With r2SCAN, we obtain for Rb3ScTa2O8 (P-3m1) a ΔE(VB1–VB2) of 0.00 eV.
With r2SCAN, we obtain for Y4Zr3O12 (P-1) a ΔE(VB1–VB2) of 0.00 eV.